r2SCAN meta-GGA predicts that Li2Si2O5 in Pbcn, #60 has an rms vibrational amplitude of lithium along a single axis at T = 298 K of 0.107 angstrom, an rms vibrational amplitude of silicon along a single axis at T = 298 K of 0.069 angstrom and an rms vibrational amplitude of oxygen along a single axis at T = 298 K of 0.093 angstrom.

r2SCAN-L predicts that K4Li2AlGaP4 in I222, #23 has an electron band mass of 0.71 m₀.

HSE06 hybrid DFT predicts that an O vacancy in In2MoO4(TeO3)2 in P2_1/c, #14 (site 4e at 0.39 0.58 1.0) (remark: further charges may be stable) has a double donor level (+1/+2) above E_v of 2.08 eV and a double donor level (+1/+2) below E_c of 1.84 eV.

r2SCAN meta-GGA predicts that YMg4Zn2 in Cmmm has a bulk modulus of 52 GPa.

r2SCAN+rVV10 gives Cs2CaYbP2 in P-4m2, #115 a reflectance at 450 nm of 27 %, a reflectance at 550 nm of 22 %, a reflectance at 633 nm of 18 % and a reflectance at 650 nm of 18 %.

r2SCAN meta-GGA predicts that Ru6PdP4 in P-6m2, #187 has a distance between the nearest ruthenium and phosphorus atoms of 2.29 angstrom and a distance between the nearest palladium and phosphorus atoms of 2.83 angstrom.

r2SCAN meta-GGA gives Ba2SnTe3 in C2/c, #15 a theoretical E_g (direct) of 2.085 eV.

r2SCAN meta-GGA gives Ba2BiScTi2O9 in Cmmm, #65 a hole effective mass along [001] of 1.9 m₀, a b-axis hole effective mass of 2.0 m₀ and a hole effective mass along the a axis of 2.0 m₀.

r2SCAN meta-GGA predicts that In3Ga in Pmmn has an Im ε_inter at ħω = 0.5 eV of 153, an Im ε_inter at ħω = 0.75 eV of 118, an Im ε_inter at ħω = 1 eV of 87, an Im ε_inter at ħω = 1.25 eV of 60, an Im ε_inter at ħω = 1.5 eV of 42 and an Im ε_inter at ħω = 2 eV of 21.

r2SCAN meta-GGA predicts that Ni6CuB2 in Immm, #71 has an Im ε_inter at ħω = 3 eV of 11 and an Im ε_inter at ħω = 5 eV of 6.4.

HSE06 hybrid DFT gives PbNd2Si2Se8 in C2/c, #15 (remark: 4f levels left out) a theoretical lowest direct bandgap of 2.64 eV and a theoretical SOC-corrected band gap of 2.38 eV.

r2SCAN meta-GGA predicts that ScAgGe in P-62m, #189 has a mean Sc on-site force constant of 95 N/m, a mean Ag on-site force constant of 91 N/m and a mean Ge on-site force constant of 131 N/m.

r2SCAN meta-GGA gives Sc5Co4Ir in P4/mmm, #123 an average atomic basin volume of scandium from Bader analysis of 10.5 Å³, an average atomic basin volume of cobalt from Bader analysis of 20.1 Å³ and an average atomic basin volume of iridium from Bader analysis of 24.4 Å³.

r2SCAN meta-GGA gives a self-trapped hole (STH) in BeCN2 in I-42d, #122 a self-trapping energy E_ST of 0.51 eV, an energy level above the valence band maximum of 1.90 eV and a structural distortion energy ΔE_dist of 1.39 eV.

BEEF-vdW gives LaMn2In2B in P4/mmm an average volume per atom of 19.1 Å^3/atom.

r2SCAN meta-GGA gives Ba2CuGaS4 in P2_1/m, #11 a stiffness coefficient c44 of 24.2 GPa, a stiffness coefficient c55 of 40.9 GPa, a stiffness coefficient c66 of 20.2 GPa, a stiffness coefficient c15 of -10.1 GPa, a stiffness coefficient c25 of 4.3 GPa and a stiffness coefficient c35 of 3.3 GPa.